Simulation summary

## trigonal IrPd2Te6 [P-31m, no. 162]
MACE-MPA-0 (machine-learned potential) results
unit cell volume (Z = 1): 232.0 Å³

## Mg2SSe [P3m1]
GGA-PBEsol results
volume of the unit cell: 97.12 Å³
number of atoms in the cell: 4

## hexagonal Sb5ScTh3 [P6_3/mcm, no. 193]
r²SCAN+rVV10 results
volume of the unit cell: 491.4 Å³
number of atoms in the cell: 18
volume per atom: 27.30 Å³

## monoclinic Ga5InP3Sb3 [Cm, no. 8]
DFT-LDA results
unit-cell volume (24 atoms): 584.4 Å³

## tetragonal Au3PS4 [I-42m, no. 121]
r²SCAN results
volume of the unit cell: 335.4 Å³
number of atoms in the cell: 16

## Sn2Ge3SiC2 [Pm]
GGA-PBEsol results
cell volume V: 155.1 Å³
number of formula units Z: 1
volume per atom: 19.39 Å³

## monoclinic AuS [P2_1/c, no. 14]
BEEF-vdW results
conventional cell volume: 174.7 Å³
number of formula units Z: 4

## rhombohedral BiGaMg2O6 [R3, no. 146]
SevenNet-l3i5 (machine-learned potential) results
conventional cell volume (hexagonal axes): 343.6 Å³
number of formula units Z: 3
volume per atom: 11.45 Å³

## trigonal C2Ge2PbSi3 [P3m1, no. 156]
PET-MAD-S 1.6 (machine-learned potential) results
unit cell volume: 141.5 Å³
number of formula units Z: 1
volume per atom: 17.69 Å³

## alpha-NiS [P6_3/mmc, no. 194]
HSEsol results
unit-cell volume: 50.37 Å³
number of atoms in the cell: 4

## Cu3InO6 [P2/m]
r²SCAN results
volume of the unit cell: 117.9 Å³
number of atoms in the cell: 10

## trigonal As4Ga3Sb [P3m1, no. 156]
MACE-MPA-0 (machine-learned potential) results
cell volume: 208.4 Å³
number of atoms in the cell: 8

## trigonal GaInN2 [P3m1, no. 156]
SevenNet-0+D3(BJ) (machine-learned potential) results
unit cell volume (4 atoms): 54.33 Å³
volume per atom: 13.58 Å³

## CoAgAl5 [Cm]
GGA-PBE results
conventional cell volume: 214.7 Å³
number of formula units Z: 2

## KAgCl2 [Pmn21]
r²SCAN+rVV10 results
unit cell volume (Z = 2): 199.9 Å³

## monoclinic AsOTa [P2_1/c, no. 14]
MACE-MPA-0 (machine-learned potential) results
cell volume: 190.1 Å³
number of atoms in the cell: 12

## orthorhombic AlCuPtRu [Pmmm, no. 47]
HSE results
unit cell volume: 53.06 Å³
number of formula units Z: 1

## tetragonal O2Ru [P4_2/mnm, no. 136]
GGA-PBEsol results
volume of the unit cell: 61.72 Å³
number of atoms in the cell: 6

## AuCuAs [P4/nmm]
PET-OMat-S (machine-learned potential) results
unit cell volume (Z = 2): 103.4 Å³
volume per atom: 17.24 Å³

## cubic O3RaZr [Pm-3m, no. 221]
r²SCAN+rVV10 results
conventional cell volume: 75.80 Å³
number of formula units Z: 1

## rhombohedral CsF6Nb [R-3, no. 148]
PET-OMAD-S (machine-learned potential) results
unit cell volume (hexagonal axes, 24 atoms): 450.1 Å³

## MgAg2SiSe4 [I-42m]
DFT-LDA results
unit cell volume: 382.1 Å³
number of formula units Z: 2
volume per atom: 23.88 Å³

## monoclinic CoNbTi4 [C2/m, no. 12]
r²SCAN results
unit cell volume (12 atoms): 191.6 Å³
volume per atom: 15.97 Å³

## orthorhombic Co3Fe2Ga [Cmmm, no. 65]
PET-OMat-S (machine-learned potential) results
unit cell volume: 140.1 Å³
number of formula units Z: 2
volume per atom: 11.68 Å³

## rhombohedral Si7Sn [R3m, no. 160]
r²SCAN results
conventional cell volume (hexagonal axes): 523.0 Å³
number of atoms in the cell: 24
volume per atom: 21.79 Å³

## trigonal HfNTi [P3m1, no. 156]
PET-OMat-S (machine-learned potential) results
unit cell volume (Z = 1): 42.26 Å³

## ilmenite-type MnNiO3
SevenNet-0 (machine-learned potential) results
cell volume (hexagonal axes, 30 atoms): 298.0 Å³
volume per atom: 9.934 Å³

## monoclinic InO6SbZn2 [C2/c, no. 15]
r²SCAN results
cell volume V (Z = 4): 536.8 Å³
volume per atom: 13.42 Å³

## La2Hf3O9 [Pmma]
r²SCAN results
unit cell volume: 802.5 Å³
number of atoms in the cell: 56

## tetragonal BaMg2Si2 [I4/mmm, no. 139]
r²SCAN results
conventional cell volume (Z = 2): 238.7 Å³

## cubic Pb2Si [Fm-3m, no. 225]
GGA-PBEsol results
conventional cell volume: 341.1 Å³
number of formula units Z: 4

## Hf3S3SeTe2 [P31m]
vdW-DF3-opt2 results
conventional cell volume (Z = 1): 226.6 Å³